First-principles data

r2SCAN+rVV10 gives AsTeSe (C2/m, #12) a volume of the unit cell (12 atoms) of 327.0 Å³.
SevenNet-l3i5 (machine-learned potential) gives Cu2TlGaS4 (I-4, #82) a unit cell volume (16 atoms) of 335.5 Å³.
r2SCAN+U gives CuMnTeO4F2 (Pna21) a unit cell volume (Z = 4) of 431.6 Å³ and a volume per atom of 11.99 Å³.
r2SCAN gives Ti3Ga2 (I4/mmm, #139) a conventional cell volume of 159.9 Å³ and a number of formula units Z of 2.
r2SCAN gives MnNi2Pt (I-4m2, #119) a volume of the conventional unit cell (8 atoms) of 100.2 Å³.
PBEsol predicts that Cs4BiSbO5 (Cm, #8) has a unit cell volume of 595.5 Å³ and a number of formula units Z of 2.
r2SCAN predicts that BaCu2SnS4 (Ama2) has a unit cell volume (32 atoms) of 750.4 Å³.
PBEsol predicts that ordered Al0.75Ga0.25P (P-43m, #215) has a unit-cell volume of 163.1 Å³ and a number of atoms in the cell of 8.
PBEsol predicts that Nb6O (Fddd, #70) has a volume of the unit cell of 896.6 Å³ and a number of atoms in the cell of 56.
r2SCAN predicts that Ta3CN (P63mc) has a volume of the conventional unit cell of 124.5 Å³ and a number of atoms in the cell of 10.
PBEsol predicts that ScAlF6 (R-3, #148) has a volume of the conventional unit cell (hexagonal axes, Z = 3) of 333.7 Å³.
PBEsol predicts that Mo2P (I4/mcm, #140) has a cell volume V (12 atoms) of 165.1 Å³.
PBE predicts that NaInSnO4 (Pmc21) has a cell volume V (14 atoms) of 183.2 Å³.
HSE06 predicts that W9O3N13 (Cm, #8) has a cell volume V of 517.0 Å³ and a number of atoms in the cell of 50.
PBEsol gives MnP-type IrSi (Pnma, #62) a unit-cell volume of 111.9 Å³ and a number of atoms in the cell of 8.
PBEsol predicts that CoSi2 (I4/mcm, #140) has a unit cell volume of 143.0 Å³ and a number of formula units Z of 4.